Computed values

Compound & Space group & Theory & Result \\
\hline
Cd2SnGeP2Sb2 & C2 & PET-OMat-S (machine-learned potential) & cell volume (16 atoms) 469.0 Å³; volume per atom 29.32 Å³ \\
Sr2CuInO3S & P4/nmm & HSE06 hybrid DFT & cell volume 260.3 Å³; number of formula units Z 2 \\
Rb3Fe2O6 & P1 & r2SCAN+U & cell volume 200.8 Å³; number of atoms in the cell 11 \\
TlMnAuO5 & Pbam & r2SCAN+U & cell volume 389.4 Å³; number of formula units Z 4 \\